First-principles data

When CdIn2S4 [Fd-3m] (at 300 K) is calculated with DFT (r2SCAN), the frequency ω at which the normalized cumulative κ_L of 100 nm grains reaches 50% is 47 cm^-1 and the frequency ω at which the normalized cumulative κ_L of 100 nm grains reaches 90% is 136 cm^-1.
We ran DFT (r2SCAN) on rubidium uranate [I4/mmm] (300 K) and found that its frequency ω at which the normalized cumulative κ_L of 100 nm grains reaches 50% is 82 cm^-1 and its frequency ω at which the normalized cumulative κ_L of 100 nm grains reaches 90% is 412 cm^-1.
When La3CuSnSe7 [P63] (at 600 K) is calculated with r2SCAN+rVV10, the frequency ω at which the normalized cumulative κ_L of 100 nm grains reaches 50% is 33 cm^-1 and the frequency ω at which the normalized cumulative κ_L of 100 nm grains reaches 90% is 86 cm^-1.
We ran DFT (r2SCAN) on Zn2Sc2O5 [R3m] (300 K) and found that its frequency ω at which the normalized cumulative κ_L of 100 nm grains reaches 50% is 110 cm^-1 and its frequency ω at which the normalized cumulative κ_L of 100 nm grains reaches 90% is 255 cm^-1.
We ran DFT (r2SCAN) on Li4Sr3Ge2N6 [C2/m] (600 K) and found that its frequency ω at which the normalized cumulative κ_L of 100 nm grains reaches 50% is 80 cm^-1 and its frequency ω at which the normalized cumulative κ_L of 100 nm grains reaches 90% is 404 cm^-1.
We ran DFT (r2SCAN) on PdSnS [P2_13] (300 K) and found that its frequency ω at which the normalized cumulative κ_L of 100 nm grains reaches 50% is 60 cm^-1 and its frequency ω at which the normalized cumulative κ_L of 100 nm grains reaches 90% is 109 cm^-1.
When NaSrAs [P-62m] (600 K) is calculated with r2SCAN+rVV10, the frequency ω at which the normalized cumulative κ_L of 100 nm grains reaches 50% is 60 cm^-1 and the frequency ω at which the normalized cumulative κ_L of 100 nm grains reaches 90% is 119 cm^-1.
When CsTbCdSe3 [Cmcm] (300 K) is calculated with r2SCAN+rVV10, the frequency ω at which the normalized cumulative κ_L of 100 nm grains reaches 50% is 44 cm^-1 and the frequency ω at which the normalized cumulative κ_L of 100 nm grains reaches 90% is 127 cm^-1.
When La2Cu2O5 [P4_2/m] (600 K) is calculated with DFT (r2SCAN), the frequency ω at which the normalized cumulative κ_L of 100 nm grains reaches 50% is 65 cm^-1 and the frequency ω at which the normalized cumulative κ_L of 100 nm grains reaches 90% is 310 cm^-1.
When SrMo3O6(PO4)2 [P21/m] (at 300 K) is calculated with r2SCAN+U, the frequency ω at which the normalized cumulative κ_L of 100 nm grains reaches 90% is 263 cm^-1.
We ran r2SCAN+rVV10 on strontium phosphide [I-42d] (600 K) and found that its frequency ω at which the normalized cumulative κ_L of 100 nm grains reaches 50% is 36 cm^-1 and its frequency ω at which the normalized cumulative κ_L of 100 nm grains reaches 90% is 78 cm^-1.
When Ba2ZnSnS5 [Cmc21] (at 600 K) is calculated with r2SCAN+rVV10, the frequency ω at which the normalized cumulative κ_L of 100 nm grains reaches 50% is 37 cm^-1 and the frequency ω at which the normalized cumulative κ_L of 100 nm grains reaches 90% is 103 cm^-1.
When La2SiO4(CO3) [P-1] (300 K) is calculated with DFT (r2SCAN), the frequency ω at which the normalized cumulative κ_L of 100 nm grains reaches 50% is 68 cm^-1 and the frequency ω at which the normalized cumulative κ_L of 100 nm grains reaches 90% is 278 cm^-1.
We ran DFT (r2SCAN) on Tb(SeO3)Cl [Pnma] (300 K) and found that its frequency ω at which the normalized cumulative κ_L of 100 nm grains reaches 50% is 46 cm^-1 and its frequency ω at which the normalized cumulative κ_L of 100 nm grains reaches 90% is 173 cm^-1.
We ran DFT (r2SCAN) on CsNdO2 [P6_3/mmc] (600 K) and found that its frequency ω at which the normalized cumulative κ_L of 100 nm grains reaches 50% is 76 cm^-1 and its frequency ω at which the normalized cumulative κ_L of 100 nm grains reaches 90% is 164 cm^-1.
When lanthanum yttrium oxide [P2_1/m] (600 K) is calculated with DFT (r2SCAN), the frequency ω at which the normalized cumulative κ_L of 100 nm grains reaches 50% is 65 cm^-1 and the frequency ω at which the normalized cumulative κ_L of 100 nm grains reaches 90% is 286 cm^-1.
When Ba2AuScO6 [Fm-3m] (300 K) is calculated with DFT (r2SCAN), the frequency ω at which the normalized cumulative κ_L of 100 nm grains reaches 50% is 84 cm^-1 and the frequency ω at which the normalized cumulative κ_L of 100 nm grains reaches 90% is 202 cm^-1.
We ran DFT (r2SCAN) on Sr4GaRuO8 [Cmmm] (300 K) and found that its frequency ω at which the normalized cumulative κ_L of 100 nm grains reaches 50% is 83 cm^-1 and its frequency ω at which the normalized cumulative κ_L of 100 nm grains reaches 90% is 311 cm^-1.
We ran DFT (r2SCAN) on strontium germanate [C2/c] (300 K) and found that its frequency ω at which the normalized cumulative κ_L of 100 nm grains reaches 50% is 69 cm^-1 and its frequency ω at which the normalized cumulative κ_L of 100 nm grains reaches 90% is 359 cm^-1.
When half-Heusler ScPtSb (600 K) is calculated with DFT (r2SCAN), the frequency ω at which the normalized cumulative κ_L of 100 nm grains reaches 50% is 64 cm^-1 and the frequency ω at which the normalized cumulative κ_L of 100 nm grains reaches 90% is 137 cm^-1.
When orthorhombic digallium triselenide (600 K) is calculated with r2SCAN+rVV10, the frequency ω at which the normalized cumulative κ_L of 100 nm grains reaches 50% is 54 cm^-1 and the frequency ω at which the normalized cumulative κ_L of 100 nm grains reaches 90% is 102 cm^-1.
We ran DFT (r2SCAN) on Ca(PF6)F [P-1] (300 K) and found that its frequency ω at which the normalized cumulative κ_L of 100 nm grains reaches 50% is 65 cm^-1 and its frequency ω at which the normalized cumulative κ_L of 100 nm grains reaches 90% is 337 cm^-1.
We ran r2SCAN+U on NiCo2F6 [P4_2/mnm] (300 K) and found that its frequency ω at which the normalized cumulative κ_L of 100 nm grains reaches 50% is 101 cm^-1 and its frequency ω at which the normalized cumulative κ_L of 100 nm grains reaches 90% is 219 cm^-1.
We ran r2SCAN+rVV10 on BeSiSb2 [I-42d] (300 K) and found that its frequency ω at which the normalized cumulative κ_L of 100 nm grains reaches 50% is 89 cm^-1 and its frequency ω at which the normalized cumulative κ_L of 100 nm grains reaches 90% is 125 cm^-1.